{"formula": "Sr₆AlGaO₂", "sg": "#139", "xc": "DFT (PBEsol)", "cell volume V [Å³]": 527.3, "number of formula units Z": 2}
{"formula": "ordered Sn₀.₅Si₀.₅O₂", "sg": "#216", "xc": "DFT (r2SCAN)", "cell volume V [Å³]": 533.9, "number of atoms in the cell": 24, "volume per atom [Å³]": 22.25}
{"formula": "V₅Ir", "sg": "#65", "xc": "r²SCAN+SOC", "cell volume V (12 atoms) [Å³]": 158.8}
{"formula": "HfSi₂O₆", "sg": "#15", "xc": "DFT (PBE)", "cell volume V (Z = 4) [Å³]": 468.8}
{"formula": "Y₃HfZn₄", "sg": "#123", "xc": "hybrid DFT (HSE06)", "cell volume V [Å³]": 173.3, "number of formula units Z": 1}
{"formula": "AlGa₅Te₆", "sg": "#8", "xc": "rVV10", "remark": "doubtful: it relaxed to a cell whose proportions differ from the given one's by over 8%", "cell volume V [Å³]": 762.2, "number of atoms in the cell": 24}
{"formula": "HfRh₂Pd", "sg": "#123", "xc": "WC", "cell volume V [Å³]": 60.44, "number of formula units Z": 1, "volume per atom [Å³]": 15.11}
{"formula": "BaAg₂Sn₂", "sg": "#69", "xc": "MACE-MPA-0 (machine-learned potential)", "cell volume V (Z = 4) [Å³]": 553.6}
{"formula": "CoAl₂SO₈", "sg": "#65", "xc": "hybrid DFT (HSE06)", "cell volume V (24 atoms) [Å³]": 200.2}
{"formula": "Zn₂InSb₂", "sg": "#139", "xc": "WC", "cell volume V (Z = 2) [Å³]": 236.2}
{"formula": "BaSrCaWO₆", "sg": "#8", "xc": "DFT (r2SCAN)", "cell volume V (20 atoms) [Å³]": 287.6}
{"formula": "manganese(II) oxide", "sg": "#166", "xc": "rigid-ion Morse (force field)", "remark": "doubtful", "cell volume V (hexagonal axes) [Å³]": 65.65, "number of atoms in the cell": 6}
{"formula": "InGa5P6", "sg": "Cm", "xc": "PET-MAD-S 1.6 (machine-learned potential)", "cell volume V (Z = 2) [Å³]": 506.0}
{"formula": "Bi₂Ga₂AlSb₅", "sg": "#160", "xc": "PET-OMAD-S (machine-learned potential)", "cell volume V (hexagonal axes) [Å³]": 1004, "number of atoms in the cell": 30}
{"formula": "SrZn5", "sg": "Pnma", "xc": "DFT (r2SCAN)", "cell volume V [Å³]": 449.8, "number of formula units Z": 4}
{"formula": "WMoCSi", "sg": "P3m1", "xc": "DFT (r2SCAN)", "cell volume V (4 atoms) [Å³]": 50.22}